First-principles data

When tetragonal HfCoGe2 (space group P4/nmm) (+4.5% biaxial strain parallel to (110)) is calculated with PBEsol, the lowest Γ-point phonon frequency excluding acoustic modes (imaginary reported as negative) is 79.92 1/cm. When orthorhombic Si3Se4 (space group Pbam) (-0.8% uniaxial deformation along [010]) is calculated with r2SCAN, the lowest Γ-point phonon frequency excluding acoustic modes (imaginary reported as negative) is 37.44 1/cm. We ran rVV10 on trigonal Au3PO4 (space group P-3m1) and found that its lowest Γ-point phonon frequency excluding acoustic modes (imaginary reported as negative) is -85.87 1/cm. When rhombohedral Hf3MoC2N2 (space group R-3m) is calculated with PET-OMat-S (machine-learned potential), the lowest Γ-point phonon frequency excluding acoustic modes (imaginary reported as negative) is 88.65 1/cm. When tetragonal ZnAlBO4 (space group I-4) (4 GPa) is calculated with PBEsol, the lowest Γ-point phonon frequency excluding acoustic modes (imaginary reported as negative) is 186.5 1/cm, the mean clamped-ion dielectric constant is 3.181, the directionally averaged long-wavelength refractive index is 1.783 and the double refraction (ne − no) is -0.004. We ran r2SCAN on orthorhombic LaAgSi2 (space group Cmcm) and found that its lowest Γ-point phonon frequency excluding acoustic modes (imaginary reported as negative) is 82.39 1/cm. We ran PET-OMat-S (machine-learned potential) on rhombohedral Pt2NiCuAl2 (space group R3m) (applied [1-100]–[11-20] shear of +6.75%) and found that its lowest Γ-point phonon frequency excluding acoustic modes (imaginary reported as negative) is 55.58 1/cm. We ran PBEsol on rhombohedral LuTiN2 (space group R-3m) (with the lattice vectors of YTiN2) and found that its lowest Γ-point phonon frequency excluding acoustic modes (imaginary reported as negative) is 146.6 1/cm, its phonon-limited in-plane resistivity ρab at 300 K is 23.41 micro-ohm cm, its phonon-limited resistivity along the c axis at 300 K is 19.02 micro-ohm cm, its e-ph coupling constant is 0.522 and its electron mean free path at 300 K is 5.062 nm.